DFT results

1. CoMn(PO$_4$)$_2$ in P2$_1$/m, monoclinic, temp. 600 K: r2SCAN+U median mean free path of heat-carrying phonons 14 nm, median phonon group velocity (heat-carrying modes) 3.4 km s⁻¹, median lifetime of the phonons responsible for heat conduction 3.8 ps
2. rubidium tetrathiophosphate in Pnma, orthorhombic, temp. 300 K: r2SCAN+rVV10 median mean free path of heat-carrying phonons 5.2 nm, median phonon group velocity (heat-carrying modes) 1.4 km s⁻¹, median lifetime of the phonons responsible for heat conduction 3.4 ps
3. DyAsO4 in I41/amd, at 600 K: r2SCAN median mean free path of heat-carrying phonons 23 nm, median phonon group velocity (heat-carrying modes) 3.1 km s⁻¹, median lifetime of the phonons responsible for heat conduction 7.1 ps
4. gamma-tantalum oxynitride, temp. 300 K: r2SCAN median mean free path of heat-carrying phonons 45 nm, median phonon group velocity (heat-carrying modes) 2.8 km s⁻¹, median lifetime of the phonons responsible for heat conduction 13 ps
5. Gd5O4(SeO3)2Br3 in C2/m, at 300 K: r2SCAN median mean free path of heat-carrying phonons 3.0 nm, median phonon group velocity (heat-carrying modes) 2.0 km s⁻¹, median lifetime of the phonons responsible for heat conduction 1.7 ps
6. Ba$_2$AlSbO$_6$ in Fm$\bar{3}$m, cubic, temp. 600 K: r2SCAN median mean free path of heat-carrying phonons 23 nm, median phonon group velocity (heat-carrying modes) 3.7 km s⁻¹, median lifetime of the phonons responsible for heat conduction 4.7 ps
7. rock salt magnesium selenide, temp. 300 K: r2SCAN median mean free path of heat-carrying phonons 85 nm, median phonon group velocity (heat-carrying modes) 3.2 km s⁻¹, median lifetime of the phonons responsible for heat conduction 25 ps
8. MgHfIrAl in F$\bar{4}$3m, cubic, temp. 600 K: r2SCAN median mean free path of heat-carrying phonons 17 nm, median phonon group velocity (heat-carrying modes) 2.3 km s⁻¹, median lifetime of the phonons responsible for heat conduction 7.3 ps
9. Ga7AlSb8 in F-43m, at 600 K: r2SCAN+rVV10 median mean free path of heat-carrying phonons 280 nm, median phonon group velocity (heat-carrying modes) 2.3 km s⁻¹, median lifetime of the phonons responsible for heat conduction 160 ps
10. diindium pentatelluride in I4/m, tetragonal, temp. 300 K: r2SCAN+rVV10 median mean free path of heat-carrying phonons 50 nm, median phonon group velocity (heat-carrying modes) 1.4 km s⁻¹, median lifetime of the phonons responsible for heat conduction 36 ps
11. Ba$_2$PrRuO$_6$ in C2/m, monoclinic, temp. 300 K: r2SCAN median mean free path of heat-carrying phonons 2.6 nm, median phonon group velocity (heat-carrying modes) 2.1 km s⁻¹, median lifetime of the phonons responsible for heat conduction 1.5 ps
12. Hg2ZnS3 in Cmc21, at 300 K: r2SCAN median mean free path of heat-carrying phonons 25 nm, median phonon group velocity (heat-carrying modes) 1.4 km s⁻¹, median lifetime of the phonons responsible for heat conduction 16 ps
13. ordered Sr$_{0.75}$Ca$_{0.25}$Te in Cmmm, orthorhombic, temp. 600 K: r2SCAN+rVV10 median mean free path of heat-carrying phonons 16 nm, median phonon group velocity (heat-carrying modes) 1.8 km s⁻¹, median lifetime of the phonons responsible for heat conduction 8.4 ps
14. aluminium selenide in P3m1, trigonal, temp. 600 K: r2SCAN+rVV10 median mean free path of heat-carrying phonons 16 nm, median phonon group velocity (heat-carrying modes) 2.6 km s⁻¹, median lifetime of the phonons responsible for heat conduction 5.4 ps
15. HfZrON$_2$ in I4mm, tetragonal, temp. 300 K: r2SCAN median mean free path of heat-carrying phonons 120 nm, median phonon group velocity (heat-carrying modes) 3.4 km s⁻¹, median lifetime of the phonons responsible for heat conduction 35 ps
16. alpha-hafnium(IV) fluoride, temp. 600 K: r2SCAN median mean free path of heat-carrying phonons 11 nm, median phonon group velocity (heat-carrying modes) 3.2 km s⁻¹, median lifetime of the phonons responsible for heat conduction 3.2 ps
17. gamma-sodium metaaluminate, temp. 300 K: r2SCAN median mean free path of heat-carrying phonons 34 nm, median phonon group velocity (heat-carrying modes) 3.7 km s⁻¹, median lifetime of the phonons responsible for heat conduction 6.5 ps